[r2SCAN meta-GGA] CaTa2O6 (calcium metatantalate) (Pnma), at 600 K: percentage ratio of third-order to harmonic forces under classical thermal sampling = 19, percent of heat-carrying phonon scattering due to four-phonon processes = 10, coherence contribution to lattice thermal conductivity in percent = 24
[r2SCAN+U] Mn2CrTaO6 (R3), at 600 K: percentage ratio of third-order to harmonic forces under classical thermal sampling = 21, percent of heat-carrying phonon scattering due to four-phonon processes = 18, coherence contribution to lattice thermal conductivity in percent = 21
[r2SCAN meta-GGA] TmNiSb (F-43m), at 600 K: percentage ratio of third-order to harmonic forces under classical thermal sampling = 19, percent of heat-carrying phonon scattering due to four-phonon processes = 12, coherence contribution to lattice thermal conductivity in percent = 2
[r2SCAN meta-GGA] SrSiN2 (P21/c), at 300 K: percentage ratio of third-order to harmonic forces under classical thermal sampling = 13, percent of heat-carrying phonon scattering due to four-phonon processes = 10, coherence contribution to lattice thermal conductivity in percent = 9